First-principles data

- Y3C4Cl2 in C2/m: r2SCAN+rVV10 average in-plane plasma frequency 4.39 eV